Computed values

At the r2SCAN with HSE06 band edges level, La-site Mg (MgLa) in La3Mo4O16F (#2) (site 2i at 0.22 0.72 0.38) (remark: further charges may be stable) shows a (−/0) acceptor level above the valence band of 1.27 eV and a (−/0) acceptor level below the conduction band of 3.82 eV.
At the r2SCAN+rVV10 level, MnTa3Se8 (#44) shows an E_f of -0.83 eV atom⁻¹.
At the r2SCAN+U level, La4Co3FeO12 (#2) shows a valence band effective density of states Nv at 300 K of 5.1e+19 cm^-3, a splitting between the top valence band and the next same-spin band of 0.02 eV and a separation of the valence-band edges of the two spin channels of 0.25 eV.
According to r2SCAN with spin–orbit coupling, hole carriers in Ba4PdO6 (#167) has a (PF/τ)_max (300 K) of 4.6 ×10¹⁰ W/(m K² s), a (PF/τ)_max (600 K) of 12 ×10¹⁰ W/(m K² s) and a (PF/τ)_max (900 K) of 18 ×10¹⁰ W/(m K² s).
According to DFT-r2SCAN, the neutral As vacancy (VAs) in Al4NPAs2 (#25) (32-atom cell) has an average outward displacement of the defect's nearest neighbors of -0.210 angstrom and a maximum host-atom displacement of 0.373 angstrom.
According to r2SCAN+rVV10, C11H13CuNO6 (#4) has a 11 component of the elastic stiffness tensor in Voigt notation of 39.0 GPa, a 12 component of the elastic stiffness tensor in Voigt notation of 15.2 GPa, a 13 component of the elastic stiffness tensor in Voigt notation of 12.7 GPa, a 22 component of the elastic stiffness tensor in Voigt notation of 28.6 GPa, a 23 component of the elastic stiffness tensor in Voigt notation of 14.5 GPa and a 33 component of the elastic stiffness tensor in Voigt notation of 26.0 GPa.
At the DFT-r2SCAN level, Ca2Ir2GaAl3 (Cm) shows an occupation n_3p per Al atom of 2.3 and an Al 3p-band center vs. EF (occupied states) of -3.07 eV.
At the DFT-r2SCAN level, SrAl2GaSi (I4mm) shows an E_f of -0.34 eV atom⁻¹.